In4 Ni1 Pd1 (P4/mmm) / DFT-HSE06 / lowest optical phonon at the zone centre (negative if imaginary): 79.80 cm⁻¹
rhodium in contact with beryllium telluride (110) / r2SCAN with HSE06 band edges (remark: this method failed a lab check: a barrier's change between two contacts on one III–V crystal; this method failed a lab check: a barrier's change between two nitrides or other such compounds on Si or Ge) / electron barrier: 1.99 eV / hole barrier: 0.42 eV
PbCl2-type ThS2 (Pnma) / HSE06 with spin–orbit coupling / undoped Seebeck coefficient (a, 900 K): -228 μV/K / undoped Seebeck coefficient (c, 900 K): -205 μV/K
C17H14ClNO2 (P-1) / r2SCAN+rVV10 / volume: 10 Å³/atom
Au1 Sn1 Y1 (P6_3mc) / HSE06 with spin–orbit coupling / undoped conductivity over relaxation time (a, 300 K): 61 ×10¹⁸ per Ω m s / undoped conductivity over relaxation time (a, 600 K): 63 ×10¹⁸ per Ω m s / undoped conductivity over relaxation time (a, 900 K): 67 ×10¹⁸ per Ω m s / undoped conductivity over relaxation time (c, 300 K): 22 ×10¹⁸ per Ω m s / undoped conductivity over relaxation time (c, 600 K): 23 ×10¹⁸ per Ω m s / undoped conductivity over relaxation time (c, 900 K): 26 ×10¹⁸ per Ω m s
Mo2 Pd1 (C2/m) / DFT-r2SCAN / density: 10.71 g/cm³ / energy above competing phases: 31 meV/atom / cohesive energy: 5.13 eV/atom / states at Fermi level: 0.62 per eV per atom
Al3 Mn1 Rh2 (P4/mmm) / DFT-r2SCAN / log moment slope with log volume: 1.95 / hydrostatic bulk modulus: 153 GPa
Be1 Co2 Ge1 (Fm-3m) / DFT-r2SCAN / unscreened plasma energy of free electrons: 4.57 eV / lowest plasmon: 22.61 eV / sunlight absorbed by an opaque piece: 46 % / daylight through a 10 nm film: 27 % / mean interband ε2 from 800 to 2500 nm: 23
film of ilmenite-type calcium stannate (01-12) on hexagonal zinc oxide (10-10) / r2SCAN+rVV10 / work of separation: 1.23 J/m² / shortest distance across: 1.98 Å / interface dipole: -0.952 eV
Gd3Si5 in contact with silicon(100) / DFT-r2SCAN / interface energy: 1.15 J/m²
Ag2 Ba1 Ge1 S4 (I222) / DFT-r2SCAN (remark: signs depend on the cell's orientation) / ions' part of the Pockels coefficient (r52): 3.24 pm/V / ions' part of the Pockels coefficient (r41): 3.01 pm/V / ions' part of the Pockels coefficient (r63): 1.44 pm/V
Ba2RuPdGa6 (R-3m) / DFT-r2SCAN / unscreened plasma energy of free electrons: 2.71 eV / least unscreened plasma energy over polarisations: 2.47 eV / lowest plasmon: 11.87 eV / sunlight absorbed by an opaque piece: 45 % / daylight through a 10 nm film: 25 % / width of hyperbolic range: 0.00 eV
Cs1 Mn1 O18 P6 (P-1) / r2SCAN+U / electron density of states mass: 13 m_e / effective density of conduction states at 300 K: 1.1e+21 per cm³ / distance to the next conduction band of its spin: 0.00 eV / distance to the conduction bottom of the other spin: 0.27 eV / hole mass: 44 m_e / hole density of states mass: 10 m_e
Ba2 Ge1 O2 Te2 (P2_1/m) / DFT-HSE06 / theoretical band gap: 1.7 eV
CaAlSiN3 (CASN) (P2_1), CB electrons / r2SCAN with spin–orbit coupling / Seebeck coefficient at 300 K (doping 1e+18 per cm³): -525 μV/K / Seebeck coefficient at 300 K (doping 1e+19 per cm³): -328 μV/K / Seebeck coefficient at 300 K (doping 1e+20 per cm³): -146 μV/K / Seebeck coefficient at 300 K (doping 1e+21 per cm³): -35 μV/K
calcite (calcium carbonate) / B3LYP / elastic constant C33: 86.9 GPa / elastic constant C44: 34.4 GPa / elastic constant C66: 47.2 GPa; vs experiment: C33 84 GPa (calcite), C44 32.69 GPa (calcite, single crystal, 300 K), C66 43.3 GPa (calcite, single crystal)
Au2 Cu3 Zn2 (C2/m) / DFT-r2SCAN / states at the Fermi level per eV per atom of its element (Cu 3d): 0.083 / states at the Fermi level per eV per atom of its element (Au 5d): 0.079 / states at the Fermi level per eV per atom of its element (Zn 3d): 0.005
Y6TeO12 (R-3), (0001) surface / the study of adsorption in HSE06+D4 (starting from r2SCAN's structures) / adsorption energy of H by HSE06+D4: 0.316 eV
Fe1 S6 Ti3 (P-31c) / PBEsol+DMFT at 600 K with a fixed double counting / magnetic ions' share of the states at the poorer edge of the gap by DMFT, taken as 0 if there is no gap or a wide band sets it: 0.00 % / mean lasting moment of the Fe atoms by DMFT: 3.03 μB
Al2 In1 O6 Sc1 (P-3m1), at a pressure of 4 GPa / DFT-HSE06 / lattice constant a: 3.219 Å / lattice constant c: 11.60 Å / density: 4.941 g/cm³ / mean distance to the nearest neighbour: 1.910 Å / shortest distance from Al to its first shell of neighbours: 1.845 Å / longest distance from Al to its first shell of neighbours: 1.869 Å
PtMn (P4/mmm) / DFT (LDA) / largest spin moment on one atom: 3.254 μB; vs experiment: ordered moment 4.3 μB (for Mn, atomically ordered)
Cu1 Li2 P1 Se4(101) surface (I-4) / DFT-r2SCAN / surface energy: 0.3 J/m2
GaAl3N4 (Pm), Fe on Ga's site / DFT-HSE06 / transition level above valence band (+1/0): 0.41 eV / transition level below conduction band (+1/0): 4.52 eV / transition level above valence band (0/-1): 3.26 eV / transition level below conduction band (0/-1): 1.67 eV
Ge1 O8 Si3 (P3_221) / DFT-r2SCAN / nearest neighbours (Si–O): 1.61 Å / nearest neighbours (Ge–O): 1.73 Å